{"compound": "rhombohedral SnSiCrO₆", "space_group": "R3", "method": "rev-vdW-DF2", "unit cell volume (hexagonal axes, Z = 3) [Å³]": 286.7, "volume per atom [Å³]": 10.62}
{"compound": "rhombohedral lutetium scandium indium sulfide (LuSc₇In₂₄S₄₈)", "space_group": "R3", "method": "r2SCANh", "unit cell volume (hexagonal axes) [Å³]": 5275, "number of atoms in the cell": 240}
{"compound": "monoclinic sodium bismuth indium telluride (Na₂BiInTe₄)", "space_group": "P2/m", "method": "SevenNet-0 (machine-learned potential)", "unit cell volume [Å³]": 259.3, "number of atoms in the cell": 8}
{"compound": "BAs", "space_group": "P63/mmc", "method": "rev-vdW-DF2", "unit cell volume [Å³]": 72.80, "number of atoms in the cell": 4}
{"compound": "monoclinic hafnium technetium oxide (HfTcO₄)", "space_group": "P2/c", "method": "DFT (r2SCAN)", "unit cell volume [Å³]": 139.9, "number of formula units Z": 2, "volume per atom [Å³]": 11.66}
{"compound": "tetragonal intermetallic MoMnIr₆", "space_group": "P4/mmm", "method": "DFT (r2SCAN)", "unit cell volume (8 atoms) [Å³]": 113.8, "volume per atom [Å³]": 14.22}
{"compound": "cubic ZrGeF₆", "space_group": "Fm3̄m", "method": "DFT (r2SCAN)", "unit cell volume (32 atoms) [Å³]": 615.0}
{"compound": "rhombohedral magnesium indium nitride (MgIn₂N₂)", "space_group": "R3̄m", "method": "r2SCAN+rVV10", "unit cell volume (hexagonal axes) [Å³]": 216.3, "number of atoms in the cell": 15, "volume per atom [Å³]": 14.42}
{"compound": "monoclinic calcium vanadium oxide (CaV₃O₆)", "space_group": "C2", "method": "r2SCAN+U", "unit cell volume (80 atoms) [Å³]": 860.8}
{"compound": "monoclinic potassium vanadium manganese hydride (KVMnH₇)", "space_group": "C2/m", "method": "DFT-PBE", "unit cell volume (Z = 4) [Å³]": 348.4}
{"compound": "SnSi5C3Ge3", "space_group": "P3m1", "method": "DFT-PBEsol", "unit cell volume [Å³]": 196.5, "number of formula units Z": 1}
{"compound": "orthorhombic barium titanium oxide (BaTi₄O₉)", "space_group": "Pmmn", "method": "hybrid DFT (HSE06)", "unit cell volume (28 atoms) [Å³]": 346.4}
{"compound": "orthorhombic As₂O₅", "method": "revPBE", "unit cell volume [Å³]": 367.1, "number of formula units Z": 4}
{"compound": "Pb2OBr2", "space_group": "Cmmm", "method": "DFT-PBE", "unit cell volume (10 atoms) [Å³]": 273.3, "volume per atom [Å³]": 27.33}
{"compound": "tetragonal tantalum tungsten telluride (TaWTe₈)", "space_group": "P422", "method": "DFT (r2SCAN)", "unit cell volume [Å³]": 300.5, "number of atoms in the cell": 10}
{"compound": "rhombohedral Bi₃TeI", "space_group": "R3m", "method": "vdW-DF-cx", "unit cell volume (hexagonal axes, 15 atoms) [Å³]": 546.9, "volume per atom [Å³]": 36.46}
{"compound": "GeSnSSe", "space_group": "R3m", "method": "DFT-PBEsol", "remark": "doubtful: it relaxed to a cell whose proportions differ from the given one's by over 8%", "unit cell volume (hexagonal axes) [Å³]": 273.8, "number of atoms in the cell": 12}
{"compound": "rhombohedral intermetallic Co₂NiCu₂", "space_group": "R3̄m", "method": "EAM (force field)", "unit cell volume (hexagonal axes, Z = 3) [Å³]": 170.4, "volume per atom [Å³]": 11.36}
{"compound": "rhombohedral ZnCN₂", "space_group": "R3̄m", "method": "PET-OMat-S (machine-learned potential)", "unit cell volume (hexagonal axes, 12 atoms) [Å³]": 132.4, "volume per atom [Å³]": 11.03}
{"compound": "trigonal Mo₄S₃SeTe₄", "space_group": "P3m1", "method": "rVV10", "unit cell volume [Å³]": 271.0, "number of formula units Z": 1}
{"compound": "L21 ZrPd₂Al", "method": "SCAN", "unit cell volume [Å³]": 261.4, "number of formula units Z": 4}
{"compound": "Zn8S7Se", "space_group": "Pm", "method": "PET-MAD-S 1.6+D3(BJ) (machine-learned potential)", "unit cell volume (16 atoms) [Å³]": 314.9, "volume per atom [Å³]": 19.68}
{"compound": "orthorhombic Zn₂SnPbAs₂Sb₂", "space_group": "Ama2", "method": "DFT-PBEsol", "unit cell volume (32 atoms) [Å³]": 914.0, "volume per atom [Å³]": 28.56}
{"compound": "monoclinic intermetallic La₃Fe₂Au₂", "space_group": "C2/m", "method": "hybrid DFT (HSE06)", "remark": "doubtful: a missing or small moment may come from starting with too little spin, or none", "unit cell volume [Å³]": 332.8, "number of atoms in the cell": 14}